{"formula": "C2 Pb2 Si1", "sg": "R3m", "xc": "DFT (PBEsol)", "unit cell volume (hexagonal axes, 30 atoms) [Å³]": 558.7}
{"formula": "Al2 Ga1 In1 Sb4", "sg": "P222", "xc": "OFR2", "unit cell volume [Å³]": 191.6, "number of formula units Z": 1}
{"formula": "Ru1 Si2", "sg": "Fm-3m", "xc": "r2SCAN meta-GGA", "unit cell volume (Z = 4) [Å³]": 178.8, "volume per atom [Å³]": 14.90}
{"formula": "Mn7 Nb6", "sg": "R-3m", "xc": "DFT (PBEsol)", "unit cell volume (hexagonal axes) [Å³]": 533.1, "number of formula units Z": 3}
{"formula": "Al1 N1 Zr6", "sg": "R-3", "xc": "DFT (PBEsol)", "unit cell volume (hexagonal axes, 24 atoms) [Å³]": 463.9}
{"formula": "Co2 Cs2 S4 Zn1", "sg": "P4_2/nnm", "xc": "r2SCAN meta-GGA", "unit cell volume (Z = 2) [Å³]": 445.9}
{"formula": "bcc cobalt", "xc": "DFT-LDA", "unit cell volume (2 atoms) [Å³]": 20.60, "volume per atom [Å³]": 10.30}
{"formula": "In2 Nb1 Ni12 V1", "sg": "I4/mmm", "xc": "DFT (PBEsol)", "unit cell volume [Å³]": 380.0, "number of formula units Z": 2}